{"formula": "VNi6Ga intermetallic", "sg": "P4/mmm", "xc": "r²SCAN", "bulk modulus [GPa]": 222}
{"formula": "LiAgGa2S4", "sg": "I-4", "xc": "PET-MAD-S 1.6 (machine-learned potential)", "bulk modulus [GPa]": 53}
{"formula": "iron cobalt germanide Fe8Co2Ge", "sg": "C2/m", "xc": "r²SCAN", "bulk modulus [GPa]": 178}
{"formula": "TiCrFeGa intermetallic", "sg": "F-43m", "xc": "r²SCAN", "bulk modulus [GPa]": 143}
{"formula": "P2Se", "sg": "P21/m", "xc": "LDA", "bulk modulus [GPa]": 38}
{"formula": "In2SiF6", "sg": "Fmmm", "xc": "r2SCAN+rVV10", "bulk modulus [GPa]": 20}
{"formula": "Sc4AsTe4", "sg": "C2/m", "xc": "PET-OMAD-S (machine-learned potential)", "bulk modulus [GPa]": 51}
{"formula": "calcium tin oxide Ca3Sn2O7", "sg": "Cmc21", "xc": "r²SCAN", "bulk modulus [GPa]": 147}
{"formula": "strontium hafnium antimonide Sr4HfSb4", "sg": "P-43n", "xc": "r2SCAN+rVV10", "bulk modulus [GPa]": 37}
{"formula": "magnesium palladium platinum silicide Mg4PdPtSi2", "sg": "P-6m2", "xc": "r²SCAN", "bulk modulus [GPa]": 99}
{"formula": "CaMgSi2O6 diopside", "xc": "PBE, Reuss's bound, as under hydrostatic pressure", "bulk modulus [GPa]": 93, "experiment": "bulk modulus 108 GPa (diopside, single crystal, 298 K)"}
{"formula": "AuCu3-type YbSn3", "xc": "r²SCAN", "bulk modulus [GPa]": 55}
{"formula": "C7H14ClNS2Sn", "sg": "P-1", "xc": "r2SCAN+rVV10", "bulk modulus [GPa]": 11}
{"formula": "Na2Cd3(P2O7)2", "sg": "P-1", "xc": "r²SCAN", "bulk modulus [GPa]": 77}
{"formula": "Au2SbTe", "sg": "R-3m", "xc": "r²SCAN", "bulk modulus [GPa]": 90}
{"formula": "yttrium protactinium arsenide YPaAs2", "sg": "P4/nmm", "xc": "r²SCAN", "bulk modulus [GPa]": 97}
{"formula": "indium boride InB2", "sg": "P6/mmm", "xc": "LDA", "bulk modulus [GPa]": 129}
{"formula": "Ca4Mg3 intermetallic", "sg": "R-3", "xc": "r²SCAN", "bulk modulus [GPa]": 24}
{"formula": "Bi2SeS2", "sg": "R-3m", "xc": "r2SCAN+rVV10", "bulk modulus [GPa]": 35}
{"formula": "CaPtGe", "sg": "P213", "xc": "GGA-PBEsol", "bulk modulus [GPa]": 80}
{"formula": "Mn7S2Te5", "sg": "R3m", "xc": "MACE-MPA-0 (machine-learned potential)", "bulk modulus [GPa]": 35}
{"formula": "Ba2(Se2O5)(SeO3)", "sg": "P-1", "xc": "r²SCAN", "bulk modulus [GPa]": 26}
{"formula": "Cs3Fe2Br9", "sg": "P63/mmc", "xc": "r2SCAN+U+rVV10", "bulk modulus [GPa]": 16}
{"formula": "Cs2Mo3O9(TeO3)", "sg": "P63", "xc": "r²SCAN", "bulk modulus [GPa]": 48}
{"formula": "Pt4CoCu5 intermetallic", "sg": "C2/m", "xc": "EAM (force field)", "bulk modulus [GPa]": 179}
{"formula": "V2CrMn intermetallic", "sg": "P4/mmm", "xc": "LDA", "bulk modulus [GPa]": 273}
{"formula": "Au3SiP7", "sg": "P21/m", "xc": "r²SCAN", "bulk modulus [GPa]": 101}
{"formula": "calcium ruthenium aluminum boride CaRu2Al2B", "sg": "P4/mmm", "xc": "r²SCAN", "bulk modulus [GPa]": 130}
{"formula": "Sc5Ge2Bi", "sg": "I4/mcm", "xc": "r²SCAN", "bulk modulus [GPa]": 76}
{"formula": "CaBr2Cl2", "sg": "P-1", "xc": "GGA-PBEsol", "bulk modulus [GPa]": 13}
{"formula": "Pd3Cu2Ag intermetallic", "sg": "P-3m1", "xc": "SevenNet-0 (machine-learned potential)", "bulk modulus [GPa]": 144}
{"formula": "BeZnS2", "sg": "P-4m2", "xc": "GGA-PBEsol", "bulk modulus [GPa]": 88}